Compound, Symmetry, Functional, Result
Sr3Ag11, Immm, r2SCAN meta-GGA, average QTAIM atomic volume of Sr 19.7 Å³; average QTAIM atomic volume of Ag 23.5 Å³
K(110) on Re-ended ReB2(0001) (rhenium diboride structure), -, r²SCAN+rVV10, "work of interfacial separation per unit area 1.14 J m-2; min(W_sep, 2γ_metal) 0.26 J m-2; contact angle θ 0 deg; interfacial separation 3.12 Å"